DFT results

HSE06 hybrid DFT predicts that POBr<sub>9</sub> (P2<sub>1</sub>/m) has a calculated VBM–CBM gap of 2.76 eV.
HSE06 hybrid DFT gives Ba2LaTaO6 (R-3) a calculated VBM–CBM gap of 5.19 eV.
vdW-DF-cx gives YCl<sub>3</sub> (yttrium chloride) (P6<sub>3</sub>/mcm) a calculated VBM–CBM gap of 3.54 eV.
HSE06 hybrid DFT gives PtSrSe<sub>2</sub> (P4/mbm) a calculated VBM–CBM gap of 1.32 eV.